{"formula": "LaAs2", "sg": "#14", "case": "hole transport", "xc": "HSE06 with spin–orbit coupling", "highest power factor normalised by the relaxation time at room temperature [×10¹⁰ W/(m K² s)]": 6.9, "highest power factor normalised by the relaxation time at 600 K [×10¹⁰ W/(m K² s)]": 16, "highest power factor normalised by the relaxation time at 900 K [×10¹⁰ W/(m K² s)]": 26}
{"formula": "P42/mnm GeO2(100) on Fm-3m BaO(100)", "xc": "r2SCAN+rVV10 with HSE06 band edges", "Ev(GeO2) - Ev(BaO) [eV]": -3.32, "Ec(GeO2) - Ec(BaO) [eV]": -2.80}
{"formula": "Sc5BSe4", "sg": "#87", "xc": "DFT (r2SCAN)", "electron occupation of the 3d subshell per scandium atom": 1.8, "DOS-weighted average of E − EF over occupied Sc 3d states [eV]": -3.10, "electron occupation of the 2p subshell per boron atom": 2.8, "DOS-weighted average of E − EF over occupied B 2p states [eV]": -1.67, "electron occupation of the 4p subshell per selenium atom": 4.8, "DOS-weighted average of E − EF over occupied Se 4p states [eV]": -4.84}
{"formula": "InV2O6", "sg": "P-1", "case": "at 600 K", "xc": "r2SCAN+U", "phonon frequency below which 50% of the heat is carried [cm-1]": 63, "phonon frequency below which 90% of the heat is carried [cm-1]": 374}
{"formula": "Mg5Ag4Sn", "sg": "#123", "xc": "DFT (r2SCAN)", "theoretical band gap with SOC [eV]": 0.00}
{"formula": "AlVO4", "sg": "#12", "case": "point defect Si_Al", "xc": "hybrid DFT (HSE06)", "remark": "further charges may be stable", "charge-state transition level (0/+1) referenced to the VBM [eV]": 2.65, "charge-state transition level (0/+1) under the CBM [eV]": 1.22}
{"formula": "Sr2BiRuO6", "sg": "P21/c", "xc": "DFT (r2SCAN)", "root-mean-square displacement of Sr along one axis at 298 K [Å]": 0.096, "root-mean-square displacement of Bi along one axis at 298 K [Å]": 0.084, "root-mean-square displacement of Ru along one axis at 298 K [Å]": 0.060, "root-mean-square displacement of O along one axis at 298 K [Å]": 0.106}
{"formula": "amorphous Si15Se85", "xc": "r2SCAN with HSE06's shift", "remark": "a learned potential made the glass; this method failed a lab check: Tauc gap, between like materials", "theoretical Tauc band gap [eV]": 1.682}
{"formula": "Ba2Si3O8", "sg": "#14", "case": "point defect K_Ba, crystallographic site 4e, x/a = 0.08, y/b = 0.23, z/c = 0.11", "xc": "hybrid DFT (HSE06)", "remark": "further charges may be stable", "charge-state transition level (-1/0) referenced to the VBM [eV]": 0.95, "charge-state transition level (-1/0) under the CBM [eV]": 5.35}
{"formula": "orthorhombic SiAs2", "xc": "r2SCAN with spin–orbit coupling", "remark": "The undoped crystal's own electrons and holes change the coefficient by 10 μV/K or more up to 10¹⁸ per cm³ at 900 K, and the second set's often at heavier doping and lower temperature too. Those values hang on the gap, and on giving electrons and holes the same relaxation time. r2SCAN usually makes a gap too narrow. HSE06 gives these bands a gap of 1.50 eV", "Seebeck coefficient S of the undoped material at 600 K [μV K⁻¹]": -285, "Seebeck coefficient S of the undoped material at 900 K [μV K⁻¹]": -217}
{"formula": "Cs3Pm2BiSe6", "sg": "#12", "xc": "r2SCAN+rVV10", "average volume per atom [A^3/atom]": 33.6}
{"formula": "ZnNi5Se8", "sg": "#216", "xc": "DFT (r2SCAN)", "Curie temperature TC [K]": 368, "molecular-field ordering temperature [K]": 465, "θCW [K]": -154, "width of the magnon spectrum [meV]": 371}
{"formula": "Ti3Mn6Al2Ge2", "sg": "R-3m", "xc": "DFT (PBEsol)", "remark": "the magnetic order is undecided", "magnetization M [μ_B/atom]": 0.30}
{"formula": "La2CoIr3Si4", "sg": "#115", "xc": "DFT (r2SCAN)", "plasma frequency ωp [eV]": 2.93, "Fermi-surface rms average of vF [×10⁵ m/s]": 3.18, "ρ0λ product [×10⁻¹⁶ Ω m²]": 20.5, "ωp,min [eV]": 1.45, "ωp,max [eV]": 3.44, "ρλ product along the best axis [×10⁻¹⁶ Ω m²]": 15.7}
{"formula": "Ga2PSb", "sg": "#31", "xc": "DFT (r2SCAN)", "lowest zone-centre optic mode frequency (negative when imaginary) [cm-1]": 38.54, "isotropic average of the lattice thermal conductivity tensor at room temperature [W/m·K]": 23.01, "Tr(κL)/3 at room temperature with zero isotopic mass variance [W/m·K]": 23.70}
{"formula": "Hf4AgAu", "sg": "#123", "xc": "DFT (r2SCAN)", "DOS at the Fermi level (SOC included) [per eV per atom]": 0.32}